According to r²SCAN+U, Li2MgNiF6 in R3 has an n-type DOS effective mass of 21 m_0, an effective density of states in the conduction band at 300 K of 2.4e+21 cm^-3, an energy distance to the next-lowest conduction band with the same spin orientation of 0.00 eV, a ΔE from CBM to opposite-spin CBM of 1.22 eV, a valence-band hole effective mass of 20 m_0 and a valence band DOS mass of 18 m_0.
According to HSE06 hybrid DFT, CaIr2O6 in Pnma has a theoretical band gap E<sub>g</sub> of 0.88 eV.